Task: estimate the r²SCAN, with independent particles result for Sc2ZrRu3 (P-3m1, no. 164) (gap: HSE06, wavelength: 365, period: 100, width: 30, height: 120).
Answer: film refractive index at 365 nm 3.79 and k_film(365 nm) 2.55

Q: What does r²SCAN, with independent particles give for La6Ga24Sb29 (P-3m1) (gap: HSE06, wavelength: 365, period: 100, width: 30, height: 150)?
A: The film refractive index at 365 nm is 3.75 and the k_film(365 nm) is 2.23.

Q: What does r²SCAN, with independent particles give for Ca4Tm2Pb2CO (P4/mmm, no. 123) (gap: HSE06, wavelength: 365, period: 100, width: 30, height: 150)?
A: The film refractive index at 365 nm is 3.02 and the k_film(365 nm) is 2.26.

Task: estimate the r²SCAN, with independent particles result for Mn6AlSi (C2/m) (gap: HSE06, wavelength: 365, period: 100, width: 30, height: 150).
Answer: film refractive index at 365 nm 2.43 and k_film(365 nm) 2.69